Computed values

Fe₂RuCd₃ in P4/mmm by DFT (PBEsol) => lowest optical phonon at the zone centre (negative if imaginary) 95.50 cm⁻¹
SnPbYI7 in Cm by DFT (PBEsol) => lowest optical phonon at the zone centre (negative if imaginary) 14.34 cm⁻¹, mean electronic relative permittivity 6.462, long-wavelength refractive index (mean over directions) 2.542
CdPt₅As in P4/mmm by PET-OMat-S (machine-learned potential) => lowest optical phonon at the zone centre (negative if imaginary) 58.73 cm⁻¹
CsRbH2 in R3m by HSE06 hybrid DFT => lowest optical phonon at the zone centre (negative if imaginary) 39.50 cm⁻¹
wurtzite-derived Mg₂PN₃ by r2SCAN meta-GGA => lowest optical phonon at the zone centre (negative if imaginary) 244.1 cm⁻¹, mean lattice thermal conductivity at 300 K 28.40 W/(m K), mean lattice thermal conductivity at 300 K with a single isotope of each element 29.15 W/(m K)
Sc₂ZrGaC in P4/mmm by MACE-MPA-0 (machine-learned potential) => lowest optical phonon at the zone centre (negative if imaginary) 106.3 cm⁻¹
Ti4WV3C4 in R3m by PET-OMAD-S (machine-learned potential) => lowest optical phonon at the zone centre (negative if imaginary) 158.2 cm⁻¹
SrTiO3 in R-3, +3% biaxial strain in the (10-10) plane by DFT (PBEsol) => lowest optical phonon at the zone centre (negative if imaginary) 120.2 cm⁻¹, mean electronic relative permittivity 4.629, long-wavelength refractive index (mean over directions) 2.151 [experiment: unstrained SrTiO3 (Pm-3m): electronic permittivity = 6.2 (from n squared), refractive index = 2.3977 (at 610 nm)]
In₂AlGaTe₄ in I4̄2m by MACE-MPA-0 (machine-learned potential) => lowest optical phonon at the zone centre (negative if imaginary) 22.08 cm⁻¹
Hg₂Zn₄TeSSe₄ in C2 by Stillinger-Weber (force field) => lowest optical phonon at the zone centre (negative if imaginary) 62.59 cm⁻¹
Zr4TiGa in P4/mmm by PET-OMat-S (machine-learned potential) => lowest optical phonon at the zone centre (negative if imaginary) 62.38 cm⁻¹
Cd₃Hg₂S₄Te in Imm2 by Stillinger-Weber (force field) => lowest optical phonon at the zone centre (negative if imaginary) 44.26 cm⁻¹
Al2B3N5 in Imm2, at 3 GPa by DFT (PBEsol) => lowest optical phonon at the zone centre (negative if imaginary) 245.3 cm⁻¹, mean lattice thermal conductivity at 300 K 112.1 W/(m K), mean lattice thermal conductivity at 300 K with a single isotope of each element 116.4 W/(m K)
MgTiNi2 in Fm-3m by PET-OMat-S (machine-learned potential) => lowest optical phonon at the zone centre (negative if imaginary) 125.4 cm⁻¹
Ag2SiTe3 in P21/c by r2SCAN meta-GGA => lowest optical phonon at the zone centre (negative if imaginary) 26.85 cm⁻¹
MgMoSe₄ in C2/c, ε_biax = +3% in the (010) plane, all other strains zero by rVV10 => lowest optical phonon at the zone centre (negative if imaginary) -35.32 cm⁻¹